Computed values

Calculations on AuTe2I in Pmma with PET-OMAD-S (machine-learned potential) yield a unit cell volume of 239.2 Å³, a number of formula units Z of 2 and a volume per atom of 29.90 Å³.

Calculations on MgSO3 in R-3 with DFT (r2SCAN) yield a cell volume V (hexagonal axes, Z = 18) of 1063 Å³.

Calculations on MoCdTeO6 in P-42_1m with r²SCAN+D4 yield a conventional cell volume of 252.0 Å³, a number of formula units Z of 2 and a volume per atom of 14.00 Å³.

Calculations on Al8C4S3O in R3m with DFT-PBEsol yield a volume of the unit cell (hexagonal axes, 48 atoms) of 710.9 Å³.

With LDA+SOC, we obtain for AlAu in Pnma a unit cell volume of 132.2 Å³ and a number of atoms in the cell of 8.

Calculations on Pd12W in Im-3 with PET-OMat-S (machine-learned potential) yield a unit-cell volume (26 atoms) of 413.1 Å³.

With PET-OMAD-S (machine-learned potential), we obtain for InGa3AsSb3 in R3m a unit cell volume (hexagonal axes, 24 atoms) of 684.4 Å³.

Calculations on Hf2CaBaO6 in Imm2 with DFT-PBEsol yield a conventional cell volume (20 atoms) of 271.1 Å³ and a volume per atom of 13.55 Å³.

Calculations on CH2N2 in P2_1 with DFT (r2SCAN) yield a cell volume of 88.90 Å³ and a number of formula units Z of 2.

Calculations on VSr3O4N in P2_1/c with DFT (r2SCAN) yield a unit cell volume of 555.8 Å³, a number of atoms in the cell of 36 and a volume per atom of 15.44 Å³.

Calculations on C4H6N4O4 in P-1 with r²SCAN+rVV10 yield a unit cell volume (Z = 2) of 307.4 Å³.

Calculations on CsPOBrCl3 in P1 with DFT-PBEsol yield a unit cell volume (7 atoms) of 204.2 Å³.

With DFT (r2SCAN), we obtain for Pt15SiB16 in Cm a unit cell volume (64 atoms) of 740.5 Å³.

With PET-OMat-S (machine-learned potential), we obtain for Cd3Mg2S5 in R-3m a unit-cell volume (hexagonal axes) of 590.3 Å³ and a number of formula units Z of 3.

With r²SCAN+D4, we obtain for demicheleite-(Br) (BiSBr) in Pnma a conventional cell volume of 333.1 Å³, a number of formula units Z of 4 and a volume per atom of 27.76 Å³.

Calculations on Y6AlGaSe4 in C2/m with DFT (LDA) yield a volume of the conventional unit cell (24 atoms) of 553.5 Å³.

Calculations on Pb3Sn2S3Se2 in R-3m with DFT (r2SCAN) yield a conventional cell volume (hexagonal axes, 30 atoms) of 807.2 Å³.

With hybrid DFT (HSE06), we obtain for Co3Si in P6_3/mmc a volume of the unit cell of 79.84 Å³ and a number of formula units Z of 2.

With DFT (r2SCAN), we obtain for Ga3PtPd2Zr3 in P-6 a cell volume V of 314.1 Å³ and a number of atoms in the cell of 18.

With hybrid DFT (HSE06), we obtain for brookite TiO2 in Pbca a volume of the conventional unit cell (24 atoms) of 254.6 Å³ and a volume per atom of 10.61 Å³.

Calculations on double perovskite Sr2AlTaO6 in Fm-3m with DFT (LDA) yield a unit cell volume (40 atoms) of 456.9 Å³.

With DFT-PBEsol, we obtain for Ca2SrO3 in P-3m1 a conventional cell volume of 88.10 Å³, a number of atoms in the cell of 6 and a volume per atom of 14.68 Å³.

With DFT (r2SCAN), we obtain for Cu2SrO2 in I4_1/amd a volume of the conventional unit cell (Z = 4) of 291.9 Å³.

With r²SCAN+rVV10, we obtain for WTiO5 in P-1 a conventional cell volume (Z = 6) of 472.9 Å³.

Calculations on ZrCdF6 in P-31c with DFT-PBEsol yield a unit cell volume (Z = 2) of 261.4 Å³.

With r²SCAN+rVV10, we obtain for C3H9N9O in P2_1 a volume of the conventional unit cell of 369.2 Å³ and a number of atoms in the cell of 44.

With revTPSS, we obtain for AlFe3 in Pm-3n a volume of the conventional unit cell (Z = 2) of 93.84 Å³ and a volume per atom of 11.73 Å³.

With PBEsol+D3, we obtain for NaO in C2/m a volume of the unit cell of 107.4 Å³ and a number of atoms in the cell of 8.

Calculations on CoCdTb11Ge8Si3O40F2 in P-3m1 with DFT (r2SCAN) yield a unit cell volume of 722.7 Å³ and a number of atoms in the cell of 66.

With HSE06+D3, we obtain for LuBr3 in P6_3/mmc a cell volume V (8 atoms) of 281.9 Å³.

Calculations on C9H9ClN2O2 in P-1 with r²SCAN+D3(BJ) yield a cell volume of 442.8 Å³, a number of atoms in the cell of 46 and a volume per atom of 9.626 Å³.

Calculations on CsLiCeBr5 in C2/c with r²SCAN+U yield a conventional cell volume (32 atoms) of 1274 Å³ and a volume per atom of 39.82 Å³.